DFT results

* tetragonal BaCa2Zn in P4/mmm, tetragonal: r²SCAN basal-plane ρλ 18.86 10⁻¹⁶ Ω m², ρ_0 × λ (∥ c) 22.80 10⁻¹⁶ Ω m²
* rhombohedral Y2AsTe in R3m, rhombohedral, lattice fixed to that of Sc2AsTe: r²SCAN basal-plane ρλ 15.74 10⁻¹⁶ Ω m², ρ_0 × λ (∥ c) 76.60 10⁻¹⁶ Ω m²